Sm2Te2S (Cmcm) was studied in hybrid DFT (HSE06) (remark: 4f levels left out), where its calculated band-gap energy equals 0.56 eV. Within PET-OMat-S (machine-learned potential), SnCaBa2Te4 (P2/m) (remark: without LO-TO splitting) is found to have a maximum zone-center phonon frequency (no LO-TO splitting) of 160 1/cm. Within r2SCAN with spin–orbit coupling, RhFeF6 (R-3) is found to have a local orbital moment on Rh for spin quantisation along the c axis of 0.014 Bohr magnetons and an orbital moment μL of Rh for spins parallel to the a axis of 0.018 Bohr magnetons. Within DFT (r2SCAN), BaCaGa (I4mm) is found to have a K0 of 21 GPa. Within GFN1-xTB (tight binding), InAlP2 (P3m1) (-2.25% uniaxial strain along [0001], other dimensions held) is found to have an energy relative to the unstrained structure of 5.292 meV/atom and a stress along the uniaxial loading direction (positive for tension) of -3.212 GPa. NiScLiSi (F-43m) was studied in BLYP (remark: doubtful: the differences between the cells may be largely numerical noise or rounding), where its lowest zone-center optical phonon frequency (negative if imaginary) equals 187.2 1/cm. Within r2SCAN+rVV10 with HSE06 band edges, tetragonal Sm2O2Te(103) on a cubic InP(110) substrate (remark: 4f levels left out) is found to have a band offset VBM(film) − VBM(substrate) of -0.222 eV and a band offset CBM(film) − CBM(substrate) of 0.422 eV. Y2ScPd (P4/mmm) was studied in DFT (r2SCAN), where its K0 equals 62 GPa. Ag3Sn (Pm-3m) was studied in DFT (r2SCAN), where its real part of the dielectric function at 633 nm equals -14 and its ε2 at 633 nm equals 7.3. Sn3Ga3In (P6_3/m) was studied in hybrid DFT (HSE06), where its calculated band-gap energy equals 0.00 eV. Within r2SCAN with HSE06 band edges, lead on the bismuth site in Bi2La4O9 (P1) (Wyck. 1a, frac. coords. 0.62 0.08 0.32) (remark: further charges may be stable) is found to have a number of unpaired electrons (q = 0) of 1 and a number of unpaired electrons (q = -1) of 0.00. Phosphorus on the silicon site in titanite-type AlCaSiO4F (under the most favorable growth conditions for the defect) was studied in r2SCAN with HSE06 band edges, where its formation energy with the Fermi level at midgap equals 0.31 eV. Ru2SrBaO8 (R-3) was studied in hybrid DFT (HSE06), where its ε∞ equals 3.44, its refraction index equals 1.86, its linear birefringence equals 0.081, its reflectivity below the band gap equals 0.090 and its electronic dipole polarizability equals 20.9 Å³ per formula unit. Within r2SCAN+U, Ni4CdO8 (R-3m) is found to have an ab-plane hole mass of 1.1 m₀ and a hole effective mass along the c axis of 1.2 m₀. a-La0.7Si0.3O1.65/4H-SiC was studied in r2SCAN with hybrid band edges (remark: a learned potential made the glass; this method failed a lab check: barrier for electrons), where its conduction band discontinuity (insulator relative to the semiconductor) equals 1.494 eV. Within r2SCAN+rVV10, the (100) surface of AuGaTe2 (P42/mbc) is found to have a γ_surf of 0.35 J/m^2. CdGeAsP (I2_12_12_1) was studied in HSE06 with spin–orbit coupling, where its undoped a-axis Seebeck coefficient at 600 K equals -589 μV K⁻¹, its undoped a-axis Seebeck coefficient at 900 K equals -389 μV K⁻¹, its Seebeck coefficient along b at zero doping and T = 600 K equals -626 μV K⁻¹, its Seebeck coefficient along b at zero doping and T = 900 K equals -408 μV K⁻¹, its intrinsic c-axis thermopower at 600 K equals -573 μV K⁻¹ and its intrinsic c-axis thermopower at 900 K equals -395 μV K⁻¹. Sn3Zr (Cmcm) was studied in DFT (r2SCAN), where its interband imaginary permittivity ε″ at 0.5 eV equals 103, its interband imaginary permittivity ε″ at 0.75 eV equals 55, its interband imaginary permittivity ε″ at 1 eV equals 43, its interband imaginary permittivity ε″ at 1.25 eV equals 37, its interband imaginary permittivity ε″ at 1.5 eV equals 33 and its interband imaginary permittivity ε″ at 2 eV equals 32. Zr4Co3NiSi4 (I-42m) was studied in DFT (PBEsol), where its cell volume per atom equals 15.9 Å3/atom. Ti(0001) deposited on TiO2(001) (anatase type) was studied in r2SCAN+rVV10 (remark: this method failed its lab check), where its reversible work per unit area to separate the interface into two free surfaces equals 3.35 J/m^2, its work of adhesion (lesser of the work of separation and twice the metal surface energy) equals 3.35 J/m^2 and its Young–Dupré contact angle equals 67 deg. SrYSe2 (R-3m) was studied in r2SCAN+rVV10, where its enthalpy of formation equals -2.19 eV atom⁻¹. SnRu2Cr (R-3m) was studied in PBEsol+DMFT, where its largest persistent d-electron local moment in the paramagnet equals 2.689 Bohr magnetons and its largest instantaneous d-electron local moment equals 3.074 Bohr magnetons. Within DFT (r2SCAN), Zr2CoSi (P21/m) is found to have a product of resistivity and electron mean free path along the least favourable axis of 27.6 ×10⁻¹⁶ Ω m². Within r2SCAN+U, Cs3Ac3PuO8 (R-3m) is found to have an energy above the convex hull of 29 meV/atom and a density of 6.87 g cm⁻³. Ru5Pt (Amm2) was studied in DFT (r2SCAN), where its N_4d(EF) of Ru in states/(eV·Ru atom) equals 0.73 and its N_5d(EF) of Pt in states/(eV·Pt atom) equals 0.46. SnNb(PO4)2 (C2/m) was studied in DFT (r2SCAN), where its modulus of rigidity equals 35.9 GPa, its Young's modulus E equals 91.9 GPa, its Poisson ratio equals 0.28, its density equals 4.06 g cm⁻³, its bulk modulus equals 58.5 GPa and its Ranganathan–Ostoja-Starzewski anisotropy index equals 1.3. MnPdAs (Pnma) was studied in DFT (r2SCAN), where its density of states at the Fermi level equals 0.25 per eV per atom. Within r2SCAN+rVV10, the (111) face of HgRbSbSe3 (P2_1/c) (terminated by RbHgSe over Se) is found to have an outward shift δz of outer Se atoms with respect to mid-slab of 0.02 Å, an outward shift δz of outer Rb atoms with respect to mid-slab of -0.08 Å and an outward shift δz of outer Hg atoms with respect to mid-slab of -0.41 Å. Cu4Pt4Ni5 (I4/m) was studied in DFT (r2SCAN), where its average volume of nickel atoms by Bader partitioning equals 10.3 Å^3, its average volume of platinum atoms by Bader partitioning equals 16.8 Å^3 and its average volume of copper atoms by Bader partitioning equals 10.7 Å^3. Within DFT (r2SCAN), BeMgS2 (Cm) (T = 600 K) is found to have a κL along a of 8.0 W/m-K, a lattice thermal conductivity along the b axis of 11 W/m-K and a lattice thermal conductivity κl in the c direction of 9.1 W/m-K. Within DFT (r2SCAN), Th3P4 (I-43d) (T = 600 K) is found to have a third- to second-order force ratio F3/F2 in percent at classical thermal displacements of 20, a 4ph percentage of the scattering rate of heat-carrying modes of 8 and an off-diagonal contribution to lattice thermal conductivity in percent of 10. Electrons as charge carriers in Ga2CuAsTe2 (I-4m2) was studied in r2SCAN with spin–orbit coupling (remark: The undoped crystal's own electrons and holes change the coefficient by 10 μV/K or more up to 10¹⁸ per cm³ at 600 K and up to 10¹⁹ at 900 K, and the second set's often at heavier doping and lower temperature too. Those values hang on the gap, and on giving electrons and holes the same relaxation time. r2SCAN usually makes a gap too narrow. HSE06 gives these bands a gap of 0.77 eV), where its maximum S²σ/τ at 300 K for abs(S) ≥ 100 μV/K equals 11 ×10¹⁰ W/(m K² s).